First-principles data

| crystal | space group | theory | result |
|---|---|---|---|
| SrPdZnSn2 | P4/nmm | MACE-MPA-0 (machine-learned potential) | cell volume (10 atoms) 243.1 Å³; volume per atom 24.31 Å³ |
| Nb2MoO6 | P2_1/c | r²SCAN | cell volume 417.2 Å³; number of formula units Z 4 |
| UMn4Al8 | I4/mmm | r²SCAN | cell volume 405.1 Å³; number of formula units Z 2 |
| Sr6YGa(BO3)6 | R-3 | r²SCAN | cell volume (hexagonal axes, 96 atoms) 1175 Å³ |
| LiPd2H2 | P-3m1 | GGA-PBEsol | cell volume (5 atoms) 47.50 Å³ |
| Hg2Zn3Te5 | I-4m2 | PET-OMAD-S+D3(BJ) (machine-learned potential) | cell volume (20 atoms) 588.0 Å³ |
| Sr6MgNiAg4 | Amm2 | r²SCAN | cell volume (Z = 2) 763.7 Å³ |
| GeSiB31As31 | R3m | HSE | cell volume (hexagonal axes) 2650 Å³; number of formula units Z 3 |
| W2Mo2S7Se | P3m1 | PBE+D3(BJ) | cell volume 211.3 Å³; number of formula units Z 1; volume per atom 17.61 Å³ |
| SiWO5 | I4mm | PBE+D3(BJ)+SOC | cell volume 207.8 Å³; number of atoms in the cell 14 |
| AsF5 | I4/m | PBE+D3(BJ) | cell volume (12 atoms) 164.6 Å³ |
| Cu2ZnO3 | F222 | r2SCAN+U | cell volume (Z = 4) 267.4 Å³ |
| HfTaVSi6 | P2 | r2SCAN+D3(BJ) | cell volume 126.8 Å³; number of formula units Z 1 |
| La4Al2O | I4/mmm | GGA-PBEsol | cell volume 382.8 Å³; number of atoms in the cell 14 |
| Ca2Pd4Si3 | Cmce | r²SCAN | cell volume 610.9 Å³; number of formula units Z 4; volume per atom 16.97 Å³ |
| Mn3FePdNi3 | P4mm | r²SCAN | cell volume 102.2 Å³; number of formula units Z 1 |